Simulation summary

ZrAl3-type Pd<sub>3</sub>Mg, (114) slab; DFT-r2SCAN; adsorption energy of intact H<sub>2</sub>S (r²SCAN): -0.71 eV